Q: What does DFT-HSE06 give for Au substituting for Al in a-Al40O60 (at.%) (remark: this method missed its lab check; a learned potential made the glass)?
A: The std. dev. over sites, vertical level vs. VBM, 0 → -1 is 0.46 eV, the std. dev. over sites, vertical level vs. VBM, -1 → 0 is 0.67 eV, the std. dev. over sites, vertical level vs. VBM, -1 → -2 is 0.78 eV and the std. dev. over sites, vertical level vs. VBM, -2 → -1 is 0.25 eV.

Task: estimate the DFT-HSE06 result for interstitial O in a-La18.18Hf18.18O63.64 (at.%) (remark: this method missed its lab check; a learned potential made the glass; only 3 of 6 sites gave a value).
Answer: std. dev. over sites, vertical level vs. VBM, -2 → -1 0.04 eV

Task: estimate the DFT-HSE06 result for Sc substituting for Si in a-Si33.33O66.67 (at.%) (remark: this method missed its lab check; a learned potential made the glass; HSE06 spreads holes too much in silica).
Answer: std. dev. over sites, vertical level vs. VBM, 0 → -1 0.40 eV and std. dev. over sites, vertical level vs. VBM, -1 → 0 0.14 eV

Q: What does DFT-HSE06 give for N substituting for O in a-Zr18.18Al18.18O63.64 (at.%) (remark: this method missed its lab check; a learned potential made the glass; often inside a band)?
A: The std. dev. over sites, vertical level vs. VBM, 0 → +1 is 0.07 eV.